crystal & symmetry & functional & result \\
\hline
BiSbOS₂ & P4/nmm & r²SCAN+rVV10 & effective mass of electrons 0.17 mₑ \\
Pr3Cu4Sn4 & Immm & r²SCAN & critical temperature Tc (Coulomb pseudopotential μ* = 0.10, 4f moments excluded) 0.00 K; critical temperature Tc (Coulomb pseudopotential μ* = 0.16, 4f moments excluded) 0.00 K \\
Cu₃(PO₄)₂ & P2₁/c & r²SCAN & total magnetic moment per atom 0.1 μB per atom \\
intermetallic Ca₈IrSn₂ & C2/m & r²SCAN & imaginary part of the interband dielectric function at 3 eV 9.5; imaginary part of the interband dielectric function at 5 eV 4.1 \\